Simulation summary

compound	space group	system	functional	remark	average electron effective mass [m_e]
triclinic Cu2Ti3WP6O24	P1	-	r²SCAN+U	-	38.00
monoclinic Pb2Na2S3	C2/m	-	r2SCAN	-	0.48
monoclinic BiAc2K3O6	C2/m	-	r2SCAN	-	5.90
tetragonal Ca3AsBr2Cl	P4/mmm	-	r²SCAN+rVV10	-	0.47
cubic Bi4PtNi3La4	P-43m	-	PBEsol	doubtful: the gap is so narrow that the bands may be inverted	0.49
monoclinic WYCa2O6	C2/m	-	r²SCAN+U	-	1.20
monoclinic Sr3Ba3S2Se4	C2	-	HISS	doubtful	0.40
monoclinic Al3In2N5	C2/m	biaxially strained by +2% in the (001) plane, cell otherwise fixed	TM	-	0.19
BaAg2SnS2Te2	C2	-	r²SCAN+SOC	-	0.52
Li2TlAsS4	I-42m	-	LDA	-	0.83
monoclinic DyNa3Cl6	P2_1/c	-	r²SCAN+rVV10	-	6.90
trigonal TeAsF	P3m1	-	BEEF-vdW	-	0.14